CsCl-type KI
functional: r²SCAN and r²SCAN+rVV10
electronic permittivity: 3.13
ionic permittivity: 4.40
refractive index: 1.77
birefringence: 0.000
reflectance below the gap: 0.077
electronic polarisability: 7.55 Å³ per formula unit
experimental value: KI (B1, Fm-3m): refractive index 1.6666 (at 589 nm); KI (NaCl type, Fm-3m): electronic permittivity 2.69

Bi2Si3O9 (space group P63/m), point defect C_O, Wyckoff position 12i (0.08, 0.66, 0.61), at the chemical potential limit that most favours the defect
functional: r²SCAN with HSE06 band edges
formation energy with Fermi level in mid gap: 5.42 eV

Ni2Mn3Si (space group Fd-3m)
functional: DFT (r2SCAN)
site moments (Ni): 0.22 μB

AlCaSi2 (space group P-3m1)
functional: r²SCANh
theoretical band gap: 0.00 eV

Al4Ni3Fe (space group P4/mmm)
functional: DFT (r2SCAN)
volume: 12.0 Å³/atom

AgRbCl4 (space group C2/c)
functional: r²SCAN+rVV10
magnetic moment: 0.00 μB/atom

Ru2AgSrO8 (space group C2/m)
functional: hybrid DFT (HSE06)
theoretical band gap: 0.00 eV

BiCuHf2 (space group P21/m)
functional: DFT (r2SCAN)
electrons per atom (filled shells, Bi 6p): 3.7
band centre from the Fermi level (filled shells, Bi 6p): -3.71 eV

TiSc8 (space group I4/mmm)
functional: DFT (r2SCAN)
magnetic moment: 0.16 μB/atom

amorphous CoSiB (atomic ratio Co:Si:B = 58:18:24)
functional: DFT (r2SCAN)
remark: a learned potential made the glass
harmonic heat capacity (100 K): 0.217 J/(g K)
harmonic heat capacity (150 K): 0.330 J/(g K)
harmonic heat capacity (200 K): 0.405 J/(g K)
harmonic heat capacity (250 K): 0.455 J/(g K)
harmonic heat capacity (300 K): 0.489 J/(g K)
harmonic heat capacity (400 K): 0.529 J/(g K)

Nb4NiS8 (space group P63/mmc)
functional: DFT (r2SCAN)
elastic constant (C11): 210 GPa
elastic constant (C12): 60.9 GPa
elastic constant (C13): 25.3 GPa
elastic constant (C33): 115 GPa
elastic constant (C44): 43.0 GPa

YPSe4 (space group P-1)
functional: r²SCAN and r²SCAN+rVV10
highest polar longitudinal frequency: 481 cm-1

SrAu3In3 (space group Pmmn)
functional: PBEsol+SOC
resistivity at 300 K: 25.0 μΩ cm

SnGaLaGe (space group Pmmm)
functional: DFT (r2SCAN)
shear modulus: 38.0 GPa
Young's modulus: 95.4 GPa
Poisson ratio: 0.25
density: 6.98 g/cm³
hydrostatic bulk modulus: 64.7 GPa
universal anisotropy index: 0.16

PdNi2 (space group I4/mmm)
functional: DFT (r2SCAN)
magnetic moment: 0.61 μB/atom

Mg6MnO8 (space group Fm-3m)
functional: PBEsol with ACBN0's U's
theoretical band gap by ACBN0: 3.29 eV